{"compound": "GaPdY2", "space_group": "Amm2", "method": "MACE-MPA-0 (machine-learned potential)", "unit cell volume [Å³]": 186.7, "number of formula units Z": 2}
{"compound": "hexagonal nickel monoselenide", "method": "r2SCAN", "unit cell volume [Å³]": 60.78, "number of formula units Z": 2}
{"compound": "WTa3O8", "space_group": "Cmmm", "method": "MACE-MPA-0 (machine-learned potential)", "remark": "doubtful: it relaxed to a cell whose proportions differ from the given one's by over 8%", "unit cell volume (24 atoms) [Å³]": 293.9}
{"compound": "Zn2AuPtLa", "space_group": "P4/nmm", "method": "r2SCAN", "unit cell volume (Z = 2) [Å³]": 199.8}
{"compound": "Ag3Al", "space_group": "Pm-3m", "method": "r2SCAN", "unit cell volume (4 atoms) [Å³]": 66.61}
{"compound": "Co2LiO4H", "space_group": "P-3m1", "method": "r2SCAN", "unit cell volume [Å³]": 62.00, "number of atoms in the cell": 8, "volume per atom [Å³]": 7.750}
{"compound": "Ga3PAs2", "space_group": "Imm2", "method": "GFN1-xTB (tight binding)", "unit cell volume (12 atoms) [Å³]": 281.3}
{"compound": "Al20Cr2Ho", "space_group": "Fd-3m", "method": "r2SCAN", "unit cell volume (Z = 8) [Å³]": 2946, "volume per atom [Å³]": 16.01}